When VMo2TaO8 in P3m1 is calculated with rev-vdW-DF2, the unit-cell volume (Z = 1) is 137.8 Å³.
We ran r²SCAN on La<sub>2</sub>Ti<sub>3</sub>O<sub>9</sub> in C2/m and found that its unit-cell volume is 699.4 Å³ and its number of atoms in the cell is 56.
When WMo<sub>3</sub>TeS<sub>7</sub> in Pm is calculated with PBE+D3(BJ), the unit-cell volume (12 atoms) is 222.2 Å³ and the volume per atom is 18.52 Å³.
When G-La2Si2O7 in P21/c is calculated with HSE, the unit-cell volume is 634.0 Å³ and the number of atoms in the cell is 44.
We ran GGA-PBEsol on La<sub>2</sub>GaNiO<sub>6</sub> in R-3 and found that its unit-cell volume (hexagonal axes) is 341.0 Å³ and its number of atoms in the cell is 30.
When Pt<sub>2</sub>Au in Fmmm is calculated with EAM (force field), the unit-cell volume (Z = 4) is 189.3 Å³ and the volume per atom is 15.77 Å³.
When lanthanum orthoantimonate in I4<sub>1</sub>/a is calculated with r²SCAN, the unit-cell volume is 344.1 Å³ and the number of formula units Z is 4.
We ran PET-MAD-S 1.6 (machine-learned potential) on K3NaF4 in Pm-3m and found that its unit-cell volume is 141.0 Å³ and its number of formula units Z is 1.
We ran optPBE-vdW on Ti<sub>2</sub>FeRh in Fm-3m and found that its unit-cell volume is 226.1 Å³ and its number of atoms in the cell is 16.
We ran SOGGA on Ta<sub>2</sub>AgAl in I4/mmm and found that its unit-cell volume (Z = 2) is 132.2 Å³.
When WTaS<sub>2</sub>Se<sub>2</sub> in P3m1 is calculated with PBE+D3(BJ), the unit-cell volume is 116.0 Å³, the number of atoms in the cell is 6 and the volume per atom is 19.33 Å³.
When Rb<sub>4</sub>CdCl<sub>6</sub> in R-3c is calculated with r²SCAN, the unit-cell volume (hexagonal axes) is 2111 Å³ and the number of formula units Z is 6.
We ran GGA-PBEsol on ScTi<sub>2</sub>RuN in I4/mcm and found that its unit-cell volume (20 atoms) is 278.3 Å³.
We ran MACE-MPA-0 (machine-learned potential) on 4H-elemental silver in P6<sub>3</sub>/mmc and found that its unit-cell volume (4 atoms) is 72.10 Å³.
We ran r2SCAN+U+rVV10 on RbTiCl<sub>3</sub> in C2/m and found that its unit-cell volume is 530.6 Å³ and its number of atoms in the cell is 20.
When MoSSe in Cm is calculated with GFN1-xTB (tight binding) (remark: doubtful: it relaxed to a cell whose proportions differ from the given one's by over 8%), the unit-cell volume (12 atoms) is 226.2 Å³ and the volume per atom is 18.85 Å³.
When iron mononitride in P6<sub>3</sub>/mmc is calculated with r²SCAN, the unit-cell volume (4 atoms) is 43.08 Å³.
When Sr<sub>2</sub>Ni<sub>9</sub>B in P6/mmm is calculated with r²SCAN, the unit-cell volume (24 atoms) is 325.4 Å³.
We ran r2SCAN+rVV10 on Ag<sub>2</sub>ZnPtS<sub>4</sub> in P1 and found that its unit-cell volume is 329.8 Å³ and its number of atoms in the cell is 16.
We ran r²SCAN on CrFe<sub>2</sub>Pt in I4/mmm and found that its unit-cell volume is 106.3 Å³ and its number of formula units Z is 2.
When Ti<sub>11</sub>N<sub>13</sub> in Fmmm is calculated with r²SCAN, the unit-cell volume is 2886 Å³ and the number of formula units Z is 12.
When Nb<sub>5</sub>Sn<sub>3</sub>C in P6<sub>3</sub>/mcm is calculated with r²SCAN, the unit-cell volume (18 atoms) is 318.7 Å³.
We ran vdW-DF2 on GeV<sub>2</sub>S<sub>4</sub>Se<sub>2</sub> in P-3m1 and found that its unit-cell volume is 196.4 Å³ and its number of formula units Z is 1.
We ran HSE06+D3 on CIN in R3m and found that its unit-cell volume (hexagonal axes, Z = 3) is 253.6 Å³.